DFT results

When AgLi2F6 in P2_1/c, no. 14 is calculated with DFT-HSE06, the theoretical min. direct gap is 2.23 eV.

We ran DFT-HSE06 on MnLaSrSbO6 in Pc, no. 7 and found that its theoretical min. direct gap is 3.41 eV and its theoretical band gap with SOC is 3.37 eV.

When Co2Ra2CsF9 in R3m, no. 160 is calculated with DFT-HSE06, the theoretical min. direct gap is 5.21 eV and the theoretical band gap with SOC is 5.16 eV.

When AcRbSiS4 in P2_1/m, no. 11 is calculated with DFT-HSE06, the theoretical min. direct gap is 3.95 eV, the theoretical band gap with SOC is 3.93 eV and the theoretical lowest direct bandgap including spin-orbit interaction is 3.95 eV.